DFT results

According to DFT-r2SCAN, Ca3Co4Sn4 (space group I-43m) has a largest spin moment within a sphere of 1.20 μB and a best other order less best altermagnet of -30 meV per magnetic atom. At the DFT-r2SCAN level, NiNb3S6 (space group P6322) shows a largest spin moment within a sphere of 1.22 μB and a best other order less best altermagnet of -1.1 meV per magnetic atom. At the r2SCAN+U+rVV10 level, KCaCoCl5 (space group C2/c) shows a largest spin moment within a sphere of 2.60 μB. According to DFT-r2SCAN, pyrochlore Gd2Zr2O7 has a largest spin moment within a sphere of 6.86 μB, a mean spin splitting in the top 1 eV of filled states of 0.023 eV and a mean spin splitting in the bottom 1 eV of empty states of 0.011 eV. According to r2SCAN+rVV10, Cu6MnTaTe8 (space group P-4m2) has a largest spin moment within a sphere of 3.59 μB. At the r2SCAN+U level, Sr2FeF7 (space group P21/c) shows a largest spin moment within a sphere of 4.10 μB and a best other order less best altermagnet of -0.2 meV per magnetic atom. At the DFT-r2SCAN level, UPdSn (space group P63/mmc) shows a largest spin moment within a sphere of 2.49 μB and a best other order less best altermagnet of -309 meV per magnetic atom. When UPdSn (GaGeLi type, P63mc) is measured, the ordered moment is 2 μB (for U, approximate value). At the DFT-r2SCAN level, Sr3MgRu2O9 (space group P21/c) shows a largest spin moment within a sphere of 1.41 μB and a best other order less best altermagnet of -14 meV per magnetic atom.